DFT results

Rb2Li3NiO4 [Ibam]; PBE+U; total magnetic moment per formula unit 0.00 μB
La2TeI [R-3m]; r²SCAN+rVV10; total magnetic moment per formula unit 0.00 μB
Ca3La8N9H2 [C2/m]; r²SCAN+rVV10; total magnetic moment per formula unit 0.00 μB
ScPtSi [Pnma]; r2SCAN; total magnetic moment per formula unit 0.00 μB
Sr2Cu2O5 [Pbam]; HSE06; total magnetic moment per formula unit 0.00 μB
Ba2CaPbF8 [P4/mmm]; r2SCAN; total magnetic moment per formula unit 0.00 μB
HoAu3 [Pmmn]; r2SCAN (remark: 4f moments left out); total magnetic moment per formula unit 0.00 μB
Pt2FeNi2Si2 [C2/m]; HSE06 (remark: another spin order may be lower); total magnetic moment per formula unit 3.01 μB